Computed values

Mg3CuN (Pm-3m) | PBEsol | VRH Poisson's ratio 0.238 | polycrystalline longitudinal sound velocity 6.689 km s⁻¹ | transverse sound velocity v_t of the polycrystalline aggregate 3.920 km s⁻¹ | Debye characteristic temperature from elastic data 526.8 K